First-principles data

Task: estimate the GGA-PBEsol result for the Ti-Au-Al-Tl compound Ti4Au4Al3Tl in P-43m, No. 215.
Answer: volume of the conventional unit cell 227.8 Å³ and number of formula units Z 1

Task: estimate the PET-OMat-S (machine-learned potential) result for lead cadmium sulfide (Pb3CdS4) in R-3m, No. 166.
Answer: volume of the conventional unit cell (hexagonal axes, 24 atoms) 609.5 Å³

Task: estimate the r²SCAN result for CsRbGaInO4 in P2/m.
Answer: volume of the conventional unit cell 121.3 Å³ and number of formula units Z 1

Q: What does LDA give for AsBiTe3 in C2/m, No. 12?
A: The volume of the conventional unit cell (20 atoms) is 611.1 Å³ and the volume per atom is 30.56 Å³.

Task: estimate the GGA-PBEsol result for Al3GaNb4Ru4Ti4 in P-43m, No. 215.
Answer: volume of the conventional unit cell (16 atoms) 243.0 Å³ and volume per atom 15.19 Å³

Task: estimate the r²SCAN result for Sr3PbN in Pm-3m.
Answer: volume of the conventional unit cell 145.2 Å³, number of atoms in the cell 5 and volume per atom 29.03 Å³

Task: estimate the r²SCAN result for vanadium tungsten boride (VW2B4) in P42/mmc, No. 131.
Answer: volume of the conventional unit cell (14 atoms) 129.9 Å³ and volume per atom 9.280 Å³

Task: estimate the OFR2 result for YInCO in P63mc.
Answer: volume of the conventional unit cell 123.9 Å³, number of atoms in the cell 8 and volume per atom 15.49 Å³

Q: What does r²SCAN give for AsCd2Li3Si in P-4m2, No. 115?
A: The volume of the conventional unit cell (7 atoms) is 127.1 Å³.

Task: estimate the GGA-PBE result for Se4TaTe4V in P2, No. 3.
Answer: volume of the conventional unit cell 259.7 Å³ and number of atoms in the cell 10

Task: estimate the r²SCAN result for Nb4Ir5Ga in Pmmm.
Answer: volume of the conventional unit cell 155.5 Å³ and number of atoms in the cell 10

Task: estimate the PET-OMAD-S (machine-learned potential) result for half-Heusler PdSbSc.
Answer: volume of the conventional unit cell (12 atoms) 249.1 Å³

Q: What does GGA-PBEsol give for the La-Cu-Ga-Al compound La2CuGaAl6 in P4mm, No. 99?
A: The volume of the conventional unit cell is 196.9 Å³ and the number of atoms in the cell is 10.

Q: What does GGA-PBEsol give for scandium gallium nitride (Sc3Ga2N5) in C2/m, No. 12?
A: The volume of the conventional unit cell is 210.9 Å³, the number of formula units Z is 2 and the volume per atom is 10.55 Å³.

Task: estimate the r2SCAN+U+rVV10 result for potassium tetrachloromanganate(II) (K2MnCl4) in Cmce, No. 64.
Answer: volume of the conventional unit cell (28 atoms) 766.6 Å³ and volume per atom 27.38 Å³

Q: What does r2SCAN+rVV10 give for S4TeZr in P2/m, No. 10?
A: The volume of the conventional unit cell (Z = 1) is 143.2 Å³ and the volume per atom is 23.87 Å³.

Q: What does optB88-vdW give for the Zn-Au-Ag compound ZnAuAg2 in Pmm2, No. 25?
A: The volume of the conventional unit cell (4 atoms) is 67.07 Å³.

Task: estimate the SCAN+rVV10 result for titanium niobium aluminum carbide (TiNbAlC) in P-6m2, No. 187.
Answer: volume of the conventional unit cell (Z = 2) 112.3 Å³

Q: What does HSE give for Al2AsIn2N3 in Pmm2, No. 25?
A: The volume of the conventional unit cell (8 atoms) is 122.0 Å³.

Task: estimate the r2SCAN+U+rVV10 result for iron oxychloride (FeOCl) in P4/nmm, No. 129.
Answer: volume of the conventional unit cell (6 atoms) 115.1 Å³

Task: estimate the rev-vdW-DF2 result for phosphorus (P) in R-3m, No. 166.
Answer: volume of the conventional unit cell (hexagonal axes) 589.4 Å³ and number of atoms in the cell 24

Task: estimate the AM05 result for Sb4GaNAs4 in I-4.
Answer: volume of the conventional unit cell 471.1 Å³ and number of atoms in the cell 20

Task: estimate the r²SCAN result for In4GaP3Sb2 in Imm2.
Answer: volume of the conventional unit cell 561.5 Å³ and number of atoms in the cell 20

Task: estimate the r²SCAN result for the Sc-Au-In compound Sc2Au3In2 in R-3m, No. 166.
Answer: volume of the conventional unit cell (hexagonal axes, 21 atoms) 445.6 Å³ and volume per atom 21.22 Å³